DFT-r2SCAN predicts that CuNiCoS4 (space group Imma) has a single-crystal elastic constant C11 of 192 GPa, a single-crystal elastic constant C12 of 78.7 GPa, a single-crystal elastic constant C13 of 85.1 GPa, a single-crystal elastic constant C22 of 189 GPa, a single-crystal elastic constant C23 of 87.7 GPa and a single-crystal elastic constant C33 of 183 GPa.

DFT-r2SCAN gives wurtzite-stannite MgCu2SiS4 a n (E ∥ a) of 2.405, an index of refraction for b-polarized light of 2.473 and a refractive index nc (E ∥ c) of 2.486.